Simulation summary

Within DFT (r2SCAN), palladium silicide (PdSi3) (P21/m, #11) is found to have a net magnetic moment of 0.00 μB per formula unit. SbSe4Y (Pmn21, #31) was studied in r2SCAN+rVV10, where its net magnetic moment equals 0.00 μB per formula unit. Within DFT (PBEsol), copper silver fluoride (Cu2AgF3) (P-3m1, #164) is found to have a net magnetic moment of 0.36 μB per formula unit. lanthanum germanide (LaGe) (Cmcm, #63) was studied in DFT (r2SCAN), where its net magnetic moment equals 0.00 μB per formula unit. Within r2SCAN+rVV10, CsIr2B2 (Fddd) is found to have a net magnetic moment of 0.00 μB per formula unit. Within r2SCAN+rVV10, barium platinum iodide (Ba2PtI2) (R-3m, #166) is found to have a net magnetic moment of 0.00 μB per formula unit. strontium indium iridium oxide (Sr2InIrO6) (P21/c, #14) was studied in DFT (r2SCAN), where its net magnetic moment equals 0.00 μB per formula unit. Within r2SCAN+SOC, rubidium sodium manganese hydride (Rb2NaMnH6) (P-3m1, #164) (remark: another spin order may be lower) is found to have a net magnetic moment of 2.0 μB per formula unit. Within DFT (r2SCAN), cobalt vanadium nitride (CoVN2) (R-3m, #166) (remark: another spin order may be lower) is found to have a net magnetic moment of 1.99 μB per formula unit. Within DFT (r2SCAN), lanthanum nickel phosphide (LaNi4P3) (P4/mmm, #123) is found to have a net magnetic moment of 0.00 μB per formula unit. Within DFT (r2SCAN), strontium copper nickel oxide (Sr2CuNi2O5) (Cmmm, #65) is found to have a net magnetic moment of 0.04 μB per formula unit. lanthanum bismuth oxide (La2Bi7O14) (P1, #1) was studied in DFT (r2SCAN), where its net magnetic moment equals 0.00 μB per formula unit. Within HSEsol, zinc chromium nickel oxide (Zn5CrNi2O8) (P4/mmm, #123) (remark: another spin order may be lower) is found to have a net magnetic moment of 7.54 μB per formula unit. GeMn2O6Pb (R3, #146) was studied in r2SCAN+rVV10, where its net magnetic moment equals 0.00 μB per formula unit. Within r2SCAN+rVV10, RuSTe (P213, #198) is found to have a net magnetic moment of 0.00 μB per formula unit. wurtzite CdTe (P63mc, #186) was studied in r2SCAN+rVV10, where its net magnetic moment equals 0.00 μB per formula unit. Within r2SCAN+U, platinum vanadium oxide (Pt2VO6) (C2/m, #12) (remark: the magnetic order is undecided) is found to have a net magnetic moment of 0.14 μB per formula unit. Within DFT (r2SCAN), NaAsTe2 (Cc) is found to have a net magnetic moment of 0.00 μB per formula unit. Within r2SCAN+rVV10, niobium copper silicide (Nb2CuSi2) (Immm, #71) is found to have a net magnetic moment of 0.00 μB per formula unit. Br2CaF8 (I422, #97) was studied in r2SCAN+rVV10, where its net magnetic moment equals 0.00 μB per formula unit. Within DFT (r2SCAN), bismuth titanium oxide (Bi4Ti3O12) (I4/mmm, #139) is found to have a net magnetic moment of 0.00 μB per formula unit. Within DFT (r2SCAN), yttrium magnesium cobalt boride (Y2MgCo5B2) (P4/mbm, #127) is found to have a net magnetic moment of 0.26 μB per formula unit. Within r2SCAN+rVV10, indium aluminum tin oxide (InAlSnO5) (P63mc, #186) is found to have a net magnetic moment of 0.00 μB per formula unit. Within HSE03, TaRuCoGa intermetallic (P-43m, #215) (remark: another spin order may be lower) is found to have a net magnetic moment of 1.00 μB per formula unit.